Formula & Space group & Theory & Remark & Result \\
\hline
Ti6O7 & R-3 & r2SCAN meta-GGA & - & total spin moment 0.00 μB/formula unit \\
Tb6IrI10 & P-1 & r2SCAN+rVV10 & 4f moments left out; the magnetic order is undecided & net moment per formula unit 1.00 μB \\